Computed values

PBE run on C14GeSn in P-4m2, tetragonal finished: unit cell volume = 122.8 Å³, number of formula units Z = 1
r²SCAN run on Na5CoO2Te in P4/mmm finished: unit cell volume = 183.7 Å³, number of atoms in the cell = 9
r²SCAN run on Al3MoTi2 in Cmmm, orthorhombic finished: unit-cell volume = 187.3 Å³, number of formula units Z = 2, volume per atom = 15.61 Å³
r2SCAN+U run on Ba3Mn2O8 in R-3m, rhombohedral finished: cell volume (hexagonal axes, 39 atoms) = 607.2 Å³
r2SCAN+rVV10 run on SrTe3 in P-421m finished: unit cell volume (Z = 2) = 262.0 Å³
GFN1-xTB (tight binding) run on AlB3N2P2 in Cm finished: unit cell volume (Z = 2) = 167.8 Å³
PBEsol run on F3MoN3W in Cm, monoclinic finished: unit cell volume (16 atoms) = 245.9 Å³
PBEsol run on purple plague (Al2Au) in Fm-3m, cubic finished: volume of the conventional unit cell = 217.4 Å³, number of formula units Z = 4
r2SCAN+SOC run on Ba2Ca8CdZn in I4/mmm, tetragonal finished: unit-cell volume (24 atoms) = 968.0 Å³, volume per atom = 40.33 Å³
MACE-MPA-0 (machine-learned potential) run on rock-salt InN finished: unit cell volume (8 atoms) = 103.4 Å³
rev-vdW-DF2 run on BCl2Zr2 in R-3m, rhombohedral finished: cell volume V (hexagonal axes, 15 atoms) = 286.6 Å³
PET-OMAD-S (machine-learned potential) run on VMoGe4 in Cmmm finished: volume of the conventional unit cell (Z = 2) = 174.7 Å³